Simulation summary

HfVGa, (100) thin film, ca. 9 Å thick, in the ordered crystal's own setting, outermost Ga sites occupied by Al | PBEsol | DOS near E_F (about ±0.2 eV) 1.063 states/eV per atom
Hf₂MoCu in #225 | sX-LDA | DOS near E_F (about ±0.2 eV) 0.559 states/eV per atom | avg. Fermi velocity v_F 5.102 10⁵ m/s